{"formula": "RbBaCaH3S", "sg": "P4/nmm, #129", "xc": "DFT-r2SCAN", "conventional cell volume [Å³]": 318.9, "number of formula units Z": 2, "volume per atom [Å³]": 22.78}
{"formula": "Zn3SnTe4", "sg": "I-42m, #121", "xc": "B1WC", "conventional cell volume (16 atoms) [Å³]": 503.6}
{"formula": "Hg2SeTe", "sg": "P2", "xc": "DFT-PBEsol", "conventional cell volume [Å³]": 332.9, "number of formula units Z": 3}
{"formula": "K2TlInTe4", "sg": "I-42m, #121", "xc": "r2SCAN+rVV10", "conventional cell volume [Å³]": 545.8, "number of atoms in the cell": 16}
{"formula": "InSb", "xc": "LAK", "conventional cell volume [Å³]": 302.3, "number of atoms in the cell": 8, "volume per atom [Å³]": 37.79}
{"formula": "NdOAt", "sg": "P4/nmm, #129", "xc": "rVV10", "conventional cell volume [Å³]": 161.3, "number of atoms in the cell": 6, "volume per atom [Å³]": 26.89}
{"formula": "YNi2C2", "sg": "Pm, #6", "xc": "DFT-r2SCAN", "conventional cell volume (60 atoms) [Å³]": 708.0, "volume per atom [Å³]": 11.80}
{"formula": "Ca2IrB", "sg": "R3m", "xc": "DFT-r2SCAN", "conventional cell volume (hexagonal axes, 12 atoms) [Å³]": 271.3}